Simulation summary

Compound, Symmetry, Case, Functional, Result
tetragonal HfZrMoNi, No. 99, -, r²SCAN, density of states within about 0.2 eV of the Fermi level 0.837 states/eV per atom; mean Fermi velocity 3.578 10⁵ m/s
orthorhombic AuAg, No. 51, "(001) surface plane, 10.0 Å film", PBEsol, density of states within about 0.2 eV of the Fermi level 0.278 states/eV per atom
tetragonal PdAuIn, No. 107, -2.25% uniaxial strain along [001], LDA, density of states within about 0.2 eV of the Fermi level 0.377 states/eV per atom; mean Fermi velocity 9.959 10⁵ m/s
orthorhombic ordered Sn0.5Ge0.4Si0.1, No. 44, -, r2SCAN+SOC, density of states within about 0.2 eV of the Fermi level 0.049 states/eV per atom
hexagonal silicon monotelluride, No. 194, -, rSCAN, density of states within about 0.2 eV of the Fermi level 0.324 states/eV per atom; mean Fermi velocity 7.280 10⁵ m/s
tetragonal neptunium diselenide, No. 129, -, r²SCAN, density of states within about 0.2 eV of the Fermi level 0.296 states/eV per atom; spin polarisation near the Fermi level 47.20 %; largest spin moment on one atom 3.740 μB
tetragonal TaMo2W3, No. 123, on the lattice of TaNb2W3, vdW-DF2, density of states within about 0.2 eV of the Fermi level 0.502 states/eV per atom
orthorhombic ScSiSe3, No. 36, -, r2SCAN+rVV10, density of states within about 0.2 eV of the Fermi level 0.184 states/eV per atom